TaCo₂As₂ [P-3m1, No. 164], lattice fixed to that of TaCo₂P₂
functional: DFT (PBEsol)
remark: without LO-TO splitting
highest Γ-point phonon frequency: 407 cm-1

CrFe₃Te₄ [P-43m, No. 215]
functional: MACE-MPA-0 (machine-learned potential)
remark: without LO-TO splitting
highest Γ-point phonon frequency: 213 cm-1

RbBC [P6₃/mmc, No. 194]
functional: PET-OMAD-S (machine-learned potential)
remark: without LO-TO splitting
highest Γ-point phonon frequency: 856 cm-1

InGa₂Al₃As₄Sb₂ [Cm, No. 8], [100] axis strained by +3%, remaining dimensions unchanged
functional: r2SCAN meta-GGA
remark: without LO-TO splitting
highest Γ-point phonon frequency: 345 cm-1

La₂Si₂O₇ [C2/m, No. 12]
functional: r2SCAN meta-GGA
remark: without LO-TO splitting
highest Γ-point phonon frequency: 1022 cm-1

Cu₂Cr₃GeS₈ [R-3m, No. 166]
functional: r2SCAN meta-GGA
remark: without LO-TO splitting
highest Γ-point phonon frequency: 384 cm-1

Si₂GeSn [Pmm2, No. 25]
functional: DFT-LDA
remark: without LO-TO splitting
highest Γ-point phonon frequency: 449 cm-1

Co2Pt2Ni3 [C2/m]
functional: r2SCAN meta-GGA
remark: without LO-TO splitting
highest Γ-point phonon frequency: 254 cm-1

Pb₂Zn₃S₂Se₃ [Imm2, No. 44]
functional: PET-OMat-S (machine-learned potential)
remark: without LO-TO splitting
highest Γ-point phonon frequency: 274 cm-1

MgPt₂Si₂ [C2/m, No. 12]
functional: MACE-MPA-0 (machine-learned potential)
remark: without LO-TO splitting
highest Γ-point phonon frequency: 391 cm-1

CaSb₂O₄ [I4/mmm, No. 139]
functional: DFT (PBEsol)
remark: without LO-TO splitting
highest Γ-point phonon frequency: 778 cm-1

Au₄CuGa [Cmmm, No. 65]
functional: MACE-MPA-0 (machine-learned potential)
remark: without LO-TO splitting
highest Γ-point phonon frequency: 162 cm-1